Calculations on SnSi₃ (Fmm2) with GFN1-xTB (tight binding) yield a volume of the unit cell of 407.2 Å³, a number of formula units Z of 4 and a volume per atom of 25.45 Å³.
With DFT (r2SCAN), we obtain for CrV₂ZnN (P4/mmm) (remark: doubtful) a volume of the unit cell (Z = 1) of 61.31 Å³ and a volume per atom of 12.26 Å³.
With DFT (r2SCAN), we obtain for SrPbAlNbO₆ (Imm2) a volume of the unit cell of 542.8 Å³ and a number of formula units Z of 4.
Calculations on H₃PSe₄ (Cm) with HSE06+D3 yield a volume of the unit cell of 388.2 Å³ and a number of atoms in the cell of 16.
With rev-vdW-DF2, we obtain for ordered Cd₀.₂₅Hg₀.₇₅O (Pm) a volume of the unit cell of 126.0 Å³ and a number of atoms in the cell of 8.
Calculations on Mg₂Hf₂Pt₃ (Cm) with hybrid DFT (HSE06) yield a volume of the unit cell of 258.7 Å³ and a number of atoms in the cell of 14.
Calculations on Ti2NbCoSi4 (Pmmm) with vdW-DF2 (remark: doubtful: it relaxed to a cell whose proportions differ from the given one's by over 8%) yield a volume of the unit cell (Z = 1) of 121.7 Å³.
Calculations on AuPS₄ (Ibam) with DFT (r2SCAN) yield a volume of the unit cell of 684.7 Å³ and a number of atoms in the cell of 24.
With vdW-DF, we obtain for Pb₂SnMgSe₄ (Pm) a volume of the unit cell of 281.4 Å³ and a number of atoms in the cell of 8.
Calculations on Zr₃As₄ (I-43d) with DFT (r2SCAN) yield a volume of the unit cell (Z = 4) of 544.6 Å³ and a volume per atom of 19.45 Å³.
Calculations on FeCo₈Se₈ (Fm-3m) with DFT (PBEsol) yield a volume of the unit cell (68 atoms) of 1038 Å³.
With DFT (PBE), we obtain for B2 ScAg (Pm-3m) a volume of the unit cell of 40.56 Å³ and a number of formula units Z of 1.
With vdW-DF-cx, we obtain for Ca₂Ta₂O₇ (Fd-3m) a volume of the unit cell (Z = 8) of 1133 Å³.
With r2SCAN+rVV10, we obtain for CsAsS₂ (C2/m) a volume of the unit cell of 567.5 Å³, a number of formula units Z of 4 and a volume per atom of 35.47 Å³.
With DFT (PBEsol), we obtain for CsKGe₂F₆ (Pm) a volume of the unit cell of 201.6 Å³ and a number of formula units Z of 1.
Calculations on Ni₁₀In₆PbGe₁₀ (Amm2) with DFT (PBEsol) yield a volume of the unit cell (54 atoms) of 916.4 Å³.